Formula  Symmetry  Method  Result
Tm<sub>2</sub>TbTl<sub>3</sub>Se<sub>6</sub>  C2/m, #12  r²SCAN+rVV10 shifted to the HSE06 gap  long-wavelength limit of the optical refractive index n<sub>∞</sub> 2.74; ε<sub>inf</sub> 7.49; refractive index at 589 nm 2.99; zero-frequency electronic birefringence Δn(0) 0.107; birefringence at a wavelength of 589 nm 0.139; direct optical absorption onset E<sub>onset</sub> at 1 μm⁻¹ 2.94 eV
C11H10AgN3O3  P2/c  r²SCAN+rVV10 shifted to the HSE06 gap  long-wavelength limit of the optical refractive index n<sub>∞</sub> 1.80; ε<sub>inf</sub> 3.25; refractive index at 589 nm 1.85; zero-frequency electronic birefringence Δn(0) 0.127; birefringence at a wavelength of 589 nm 0.145; Abbe value 23
Pm<sub>2</sub>GeI<sub>2</sub>  P-3m1, #164  r²SCAN+rVV10 shifted to the HSE06 gap  long-wavelength limit of the optical refractive index n<sub>∞</sub> 3.63; ε<sub>inf</sub> 13.2; refractive index at 589 nm 2.34; zero-frequency electronic birefringence Δn(0) 1.091; birefringence at a wavelength of 589 nm 1.325; direct optical absorption onset E<sub>onset</sub> at 1 μm⁻¹ 0.72 eV
ZnAs  Pbca  r²SCAN shifted to the HSE06 gap  long-wavelength limit of the optical refractive index n<sub>∞</sub> 3.86; ε<sub>inf</sub> 14.9; refractive index at 589 nm 4.71; zero-frequency electronic birefringence Δn(0) 0.324; birefringence at a wavelength of 589 nm 0.753; direct optical absorption onset E<sub>onset</sub> at 1 μm⁻¹ 1.40 eV